| Formula | Symmetry | Theory | Remark | E_mix (ref. Mg₂ZrFeRh₄ and Mg₂HfFeRh₄, both P4/mmm) [meV/atom] |
|---|---|---|---|---|
| Mg₄HfZrFe₂Rh₈ | I4/mmm, tetragonal | SOGGA | doubtful: it includes the strain energy of another functional's geometry | 0.234 |